Calculated properties

Within r2SCAN+rVV10, a-Zn0.53Ga0.39Sn0.08O1.27 (remark: a learned potential made the glass) is found to have a density of 5.57 g/cm³.